Calculated properties

rhombohedral intermetallic Sc$_{4}$CoRu$_{2}$Ga (space group No. 166) by r2SCAN → elastic constant (C11) 185 GPa, elastic constant (C12) 91.0 GPa, elastic constant (C13) 81.1 GPa, elastic constant (C33) 202 GPa, elastic constant (C44) 46.3 GPa, elastic constant (C14) -11.8 GPa
monoclinic BaIn$_{2}$O$_{4}$ (barium indium oxide) (space group No. 11), at 300 K by r2SCAN → lattice thermal conductivity within one 100 nm grain (a) 5.4 W/(m K), lattice thermal conductivity within one 100 nm grain (b) 4.4 W/(m K), lattice thermal conductivity within one 100 nm grain (c) 2.4 W/(m K)
alpha-WC by PBEsol+SOC → resistivity rise at 300 K 0.53 % per K, resistivity at 77 K 0.85 μΩ cm, resistivity of 8nm wire along best of three axes at 300 K 37 μΩ cm, current weighted mean free path at 300 K 24 nm, Drude lifetime at 300 K 41 fs, electronic thermal conductivity by Wiedemann Franz at 300 K 56 W/(m K)
Ag2MgSiTe4 (space group I-42m), neutral Si vacancy, Si-rich by r²SCAN+rVV10 → change of net moment 0.0 μB